First-principles data

According to r²SCAN+rVV10, ScY (space group Fd-3m) has a conventional cell volume of 916.5 Å³, a number of formula units Z of 16 and a volume per atom of 28.64 Å³.
At the DFT-r2SCAN level, Be2LiKF6 (space group C2/c) shows a unit cell volume of 442.4 Å³, a number of formula units Z of 4 and a volume per atom of 11.06 Å³.
At the PBE+U level, tetragonal PbTiO3 (space group P4mm) shows a unit cell volume of 70.32 Å³, a number of atoms in the cell of 5 and a volume per atom of 14.06 Å³.
According to r²SCAN+rVV10, ytterbium telluride (space group F-43m) has a unit cell volume of 340.6 Å³ and a number of formula units Z of 4.
At the DFT-PBE level, manganese distannide (space group I4/mcm) shows a unit cell volume (Z = 4) of 241.6 Å³.
At the DFT-r2SCAN level, Sm2Fe17N3 (space group R-3m) shows a cell volume (hexagonal axes) of 834.2 Å³ and a number of atoms in the cell of 66.
At the DFT-PBEsol level, copper diphosphide (space group P2_1/c) shows a cell volume (12 atoms) of 187.1 Å³.
At the SevenNet-0 (machine-learned potential) level, AlGaAsSb (space group Pm) shows a conventional cell volume (8 atoms) of 213.8 Å³ and a volume per atom of 26.72 Å³.
According to r²SCAN+rVV10, MoInS2 (space group R-3m) has a conventional cell volume (hexagonal axes, 24 atoms) of 489.1 Å³ and a volume per atom of 20.38 Å³.
At the DFT-r2SCAN level, ordered Sn0.25Ge0.75C (space group R-3m) shows a volume of the conventional unit cell (hexagonal axes) of 645.0 Å³ and a number of atoms in the cell of 48.
At the r²SCANh level, palladium thiophosphate (space group P-3m1) shows a volume of the unit cell of 315.0 Å³ and a number of formula units Z of 1.
At the r²SCAN+rVV10 level, Lu3RbO5 (space group R3m) shows a unit-cell volume (hexagonal axes, 27 atoms) of 391.2 Å³.
At the optB88-vdW level, TiPo (space group P6_3/mmc) shows a unit cell volume (Z = 2) of 94.83 Å³.
At the HISS level, SrRh2Se6 (space group P-31m) shows a cell volume V (9 atoms) of 207.5 Å³ and a volume per atom of 23.06 Å³.
At the r²SCAN+rVV10 level, PaAc3K3S8 (space group R-3m) shows a unit-cell volume (hexagonal axes, Z = 3) of 1436 Å³.
According to HSE03, ZrRu6Si5 (space group Cmmm) has a unit cell volume (24 atoms) of 311.9 Å³.
According to SevenNet-0 (machine-learned potential), Au2Ag2SSe (space group Amm2) has a conventional cell volume of 277.4 Å³ and a number of atoms in the cell of 12.
At the DFT-r2SCAN level, aluminum orthoborate (space group R-3c) shows a unit cell volume (hexagonal axes, Z = 6) of 211.8 Å³.
At the DFT-PBEsol level, NiLaBN (space group P4/nmm) shows a cell volume V (Z = 2) of 101.1 Å³ and a volume per atom of 12.64 Å³.
According to PBE+SOC, simple cubic antimony has a unit cell volume (1 atom) of 30.36 Å³.
At the DFT (LDA) level, PbSi4CGe4 (space group R3m) shows a unit cell volume (hexagonal axes) of 606.3 Å³ and a number of atoms in the cell of 30.
At the HISS level, InCa2O3F (space group P4/nmm) shows a unit cell volume (14 atoms) of 200.9 Å³.
At the rev-vdW-DF2 level, CaTe (space group P63/mmc) shows a cell volume (4 atoms) of 128.4 Å³ and a volume per atom of 32.10 Å³.
At the DFT-r2SCAN level, C14 Os2Y shows a conventional cell volume (Z = 4) of 214.6 Å³.